{"compound": "Sr5InAl5", "space_group": "P-6m2", "method": "r2SCAN", "average QTAIM atomic volume of Sr [Å^3]": 22.7, "average QTAIM atomic volume of In [Å^3]": 61.7, "average QTAIM atomic volume of Al [Å^3]": 29.4}
{"compound": "BaAg2Al5", "space_group": "Immm", "method": "r2SCAN", "average QTAIM atomic volume of Ba [Å^3]": 25.9, "average QTAIM atomic volume of Ag [Å^3]": 29.4, "average QTAIM atomic volume of Al [Å^3]": 16.2}
{"compound": "Pd2Pt8Sb", "space_group": "C2/m", "method": "r2SCAN", "average QTAIM atomic volume of Pd [Å^3]": 14.1, "average QTAIM atomic volume of Pt [Å^3]": 16.2, "average QTAIM atomic volume of Sb [Å^3]": 14.2}
{"compound": "Nb₅Ge₃B", "space_group": "#193", "method": "r2SCAN", "average QTAIM atomic volume of Nb [Å^3]": 14.3, "average QTAIM atomic volume of Ge [Å^3]": 18.5, "average QTAIM atomic volume of B [Å^3]": 11.4}
{"compound": "AuCa₃O", "space_group": "#221", "method": "r2SCAN", "average QTAIM atomic volume of Ca [Å^3]": 14.4, "average QTAIM atomic volume of Au [Å^3]": 47.9, "average QTAIM atomic volume of O [Å^3]": 15.6}
{"compound": "Tl₆TeS₂", "space_group": "#157", "method": "r2SCAN+rVV10", "average QTAIM atomic volume of Tl [Å^3]": 30.4, "average QTAIM atomic volume of Te [Å^3]": 38.9, "average QTAIM atomic volume of S [Å^3]": 27.5}
{"compound": "BaSb₂F₈", "space_group": "#12", "method": "r2SCAN+rVV10", "average QTAIM atomic volume of Ba [Å^3]": 25.3, "average QTAIM atomic volume of Sb [Å^3]": 16.8, "average QTAIM atomic volume of F [Å^3]": 13.8}
{"compound": "Ga₁₀Os₃Er₂", "space_group": "#127", "method": "r2SCAN", "average QTAIM atomic volume of Er [Å^3]": 15.1, "average QTAIM atomic volume of Os [Å^3]": 21.2, "average QTAIM atomic volume of Ga [Å^3]": 15.3}
{"compound": "Sn₃In₂S₇", "space_group": "#11", "method": "r2SCAN", "average QTAIM atomic volume of In [Å^3]": 15.2, "average QTAIM atomic volume of Sn [Å^3]": 20.7, "average QTAIM atomic volume of S [Å^3]": 26.6}
{"compound": "In₂ScCa", "space_group": "#123", "method": "r2SCAN", "average QTAIM atomic volume of Ca [Å^3]": 15.2, "average QTAIM atomic volume of Sc [Å^3]": 13.7, "average QTAIM atomic volume of In [Å^3]": 35.6}
{"compound": "OsNd₃O₇", "space_group": "#63", "method": "r2SCAN", "average QTAIM atomic volume of Nd [Å^3]": 16.3, "average QTAIM atomic volume of Os [Å^3]": 10.8, "average QTAIM atomic volume of O [Å^3]": 13.5}
{"compound": "VTiBa₂O₆", "space_group": "#139", "method": "r2SCAN+U", "average QTAIM atomic volume of Ba [Å^3]": 20.0, "average QTAIM atomic volume of Ti [Å^3]": 7.0, "average QTAIM atomic volume of V [Å^3]": 7.1, "average QTAIM atomic volume of O [Å^3]": 12.0}
{"compound": "A15 PtV₃", "method": "r2SCAN", "average QTAIM atomic volume of V [Å^3]": 10.8, "average QTAIM atomic volume of Pt [Å^3]": 22.6}
{"compound": "Pd13Se2", "space_group": "P-1", "method": "r2SCAN", "average QTAIM atomic volume of Pd [Å^3]": 15.5, "average QTAIM atomic volume of Se [Å^3]": 15.5}
{"compound": "ZrSe₃", "space_group": "#63", "method": "r2SCAN+rVV10", "average QTAIM atomic volume of Zr [Å^3]": 13.2, "average QTAIM atomic volume of Se [Å^3]": 28.2}
{"compound": "MoScO₄Cl", "space_group": "#12", "method": "r2SCAN", "average QTAIM atomic volume of Sc [Å^3]": 8.9, "average QTAIM atomic volume of Mo [Å^3]": 11.5, "average QTAIM atomic volume of O [Å^3]": 18.1, "average QTAIM atomic volume of Cl [Å^3]": 32.0}
{"compound": "La2MnIn8", "space_group": "P4/mmm", "method": "r2SCAN", "average QTAIM atomic volume of La [Å^3]": 23.6, "average QTAIM atomic volume of Mn [Å^3]": 16.1, "average QTAIM atomic volume of In [Å^3]": 27.8}
{"compound": "Mo₂YLaO₈", "space_group": "#82", "method": "r2SCAN+U", "average QTAIM atomic volume of La [Å^3]": 17.1, "average QTAIM atomic volume of Y [Å^3]": 12.2, "average QTAIM atomic volume of Mo [Å^3]": 11.0, "average QTAIM atomic volume of O [Å^3]": 13.5}
{"compound": "Zr₃LaN₄", "space_group": "#194", "method": "r2SCAN", "average QTAIM atomic volume of La [Å^3]": 18.7, "average QTAIM atomic volume of Zr [Å^3]": 11.5, "average QTAIM atomic volume of N [Å^3]": 13.2}
{"compound": "Zn₃Ir₂La₂", "space_group": "#12", "method": "r2SCAN", "average QTAIM atomic volume of La [Å^3]": 22.0, "average QTAIM atomic volume of Ir [Å^3]": 24.4, "average QTAIM atomic volume of Zn [Å^3]": 16.4}
{"compound": "Cu₃Ni₂La", "space_group": "#191", "method": "r2SCAN", "average QTAIM atomic volume of La [Å^3]": 20.1, "average QTAIM atomic volume of Ni [Å^3]": 13.3, "average QTAIM atomic volume of Cu [Å^3]": 13.8}
{"compound": "K3FeS3", "space_group": "P21/c", "method": "r2SCAN+rVV10", "average QTAIM atomic volume of K [Å^3]": 21.8, "average QTAIM atomic volume of Fe [Å^3]": 11.8, "average QTAIM atomic volume of S [Å^3]": 36.5}
{"compound": "Au₂Ag₃Pd₂", "space_group": "#12", "method": "r2SCAN", "average QTAIM atomic volume of Pd [Å^3]": 16.2, "average QTAIM atomic volume of Ag [Å^3]": 15.5, "average QTAIM atomic volume of Au [Å^3]": 18.6}
{"compound": "UOsGa5", "space_group": "P4/mmm", "method": "r2SCAN", "average QTAIM atomic volume of U [Å^3]": 20.5, "average QTAIM atomic volume of Os [Å^3]": 21.9, "average QTAIM atomic volume of Ga [Å^3]": 17.0}
{"compound": "RhScY", "space_group": "#11", "method": "r2SCAN", "average QTAIM atomic volume of Y [Å^3]": 18.7, "average QTAIM atomic volume of Sc [Å^3]": 12.4, "average QTAIM atomic volume of Rh [Å^3]": 36.6}
{"compound": "Pd3Sb", "space_group": "Pmmn", "method": "r2SCAN", "average QTAIM atomic volume of Pd [Å^3]": 15.8, "average QTAIM atomic volume of Sb [Å^3]": 17.4}
{"compound": "Ca₃P₂", "space_group": "#206", "method": "r2SCAN+rVV10", "average QTAIM atomic volume of Ca [Å^3]": 16.2, "average QTAIM atomic volume of P [Å^3]": 50.2}
{"compound": "MgPbLiCl₅", "space_group": "#15", "method": "r2SCAN+rVV10", "average QTAIM atomic volume of Li [Å^3]": 3.4, "average QTAIM atomic volume of Pb [Å^3]": 24.9, "average QTAIM atomic volume of Mg [Å^3]": 5.5, "average QTAIM atomic volume of Cl [Å^3]": 30.8}
{"compound": "Cu₅MgCa₁₂", "space_group": "#71", "method": "r2SCAN", "average QTAIM atomic volume of Ca [Å^3]": 21.2, "average QTAIM atomic volume of Mg [Å^3]": 69.2, "average QTAIM atomic volume of Cu [Å^3]": 42.3}
{"compound": "InIr₅Nb₄", "space_group": "#123", "method": "r2SCAN", "average QTAIM atomic volume of Nb [Å^3]": 12.6, "average QTAIM atomic volume of Ir [Å^3]": 19.2, "average QTAIM atomic volume of In [Å^3]": 14.2}
{"compound": "BiCl", "space_group": "C2/m", "method": "r2SCAN+rVV10", "average QTAIM atomic volume of Bi [Å^3]": 31.6, "average QTAIM atomic volume of Cl [Å^3]": 30.6}
{"compound": "Co₃P₄O₁₄", "space_group": "#2", "method": "r2SCAN+U", "average QTAIM atomic volume of Co [Å^3]": 9.6, "average QTAIM atomic volume of P [Å^3]": 2.8, "average QTAIM atomic volume of O [Å^3]": 15.1}